crystal  space group  method  result  lab value
monoclinic CrSnO4  C2/m  r²SCAN+U  Curie temperature (Tc) 89 K; mean-field ordering temperature 218 K; Curie–Weiss θ 218 K; total magnon bandwidth W_mag 110 meV; spin wave stiffness parameter D_sw 58 meV Å²; exchange stiffness 0.72 pJ/m  -
monoclinic BaNi2  P21/m  r²SCAN  Curie temperature (Tc) 242 K; mean-field ordering temperature 337 K; Curie–Weiss θ 337 K; total magnon bandwidth W_mag 435 meV  -
monoclinic CoMn5O12  C2/m  r²SCAN+U+rVV10  Curie temperature (Tc) 76 K; mean-field ordering temperature 129 K; Curie–Weiss θ 104 K; total magnon bandwidth W_mag 118 meV; spin wave stiffness parameter D_sw 31 meV Å²; exchange stiffness 1.1 pJ/m  -
rhombohedral double perovskite Sr2CrOsO6  -  r²SCAN  Curie temperature (Tc) 546 K; mean-field ordering temperature 773 K; Curie–Weiss θ -857 K; total magnon bandwidth W_mag 162 meV  Curie temperature = 725 K
tetragonal CrRh5Zn2  I4/mmm  r²SCAN  Curie temperature (Tc) 398 K; mean-field ordering temperature 518 K; Curie–Weiss θ 518 K; total magnon bandwidth W_mag 239 meV  -
VFeZn2  I4/mmm  r²SCAN  Curie temperature (Tc) 1000 K; mean-field ordering temperature 1700 K; Curie–Weiss θ -1530 K; total magnon bandwidth W_mag 612 meV  -
tetragonal La4Sn2Bi  I-42d  r²SCAN  Curie temperature (Tc) 57 K; mean-field ordering temperature 64 K; Curie–Weiss θ 64 K; total magnon bandwidth W_mag 223 meV  -
rhombohedral Ag4BiF8  R-3m  r²SCAN  Curie temperature (Tc) 56 K; mean-field ordering temperature 217 K; Curie–Weiss θ 98 K; total magnon bandwidth W_mag 1820 meV  -
monoclinic Ag3MnF6  P21/c  r²SCAN+U  Curie temperature (Tc) 5.9 K; mean-field ordering temperature 8.1 K; Curie–Weiss θ 8.1 K; total magnon bandwidth W_mag 1.5 meV; spin wave stiffness parameter D_sw 4.8 meV Å²; exchange stiffness 0.06 pJ/m  -
RbFeTc2O8  P-3m1  r²SCAN  Curie temperature (Tc) 303 K; mean-field ordering temperature 556 K; Curie–Weiss θ 556 K; total magnon bandwidth W_mag 142 meV  -
rhombohedral PbMn2SnO6  R3  r²SCAN+U  Curie temperature (Tc) 214 K; mean-field ordering temperature 324 K; Curie–Weiss θ 290 K; total magnon bandwidth W_mag 92 meV; spin wave stiffness parameter D_sw 92 meV Å²; exchange stiffness 2.4 pJ/m  -
Eu2SnO4  Pbam  r²SCAN+U  Curie temperature (Tc) 47 K; mean-field ordering temperature 69 K; Curie–Weiss θ 69 K; total magnon bandwidth W_mag 9.5 meV; spin wave stiffness parameter D_sw 10 meV Å²; exchange stiffness 0.58 pJ/m  -
tetragonal VMoPt2  P4/mmm  r²SCAN  Curie temperature (Tc) 489 K; mean-field ordering temperature 603 K; Curie–Weiss θ 603 K; total magnon bandwidth W_mag 431 meV  -
orthorhombic AgCu2F8  I222  r²SCAN  Curie temperature (Tc) 7.2 K; mean-field ordering temperature 10 K; Curie–Weiss θ 10 K; total magnon bandwidth W_mag 7.9 meV; spin wave stiffness parameter D_sw 23 meV Å²; exchange stiffness 0.07 pJ/m  -
triclinic MgMnV4O12  P1  r²SCAN+U  Curie temperature (Tc) 43 K; mean-field ordering temperature 102 K; Curie–Weiss θ 50 K; total magnon bandwidth W_mag 66 meV; spin wave stiffness parameter D_sw 28 meV Å²; exchange stiffness 0.29 pJ/m  -
cubic TiVWMn  F-43m  r²SCAN  Curie temperature (Tc) 473 K; mean-field ordering temperature 581 K; Curie–Weiss θ 538 K  -